Calculated properties

With derived from HSE06, and from the study of self-trapping (r²SCAN, with the carrier's self-interaction removed), with any spin-orbit correction, we obtain for calcium orthotellurate [R-3, rhombohedral] a theoretical electron polaron level relative to the valence band maximum, with any spin-orbit correction to Eg of 2.77 eV.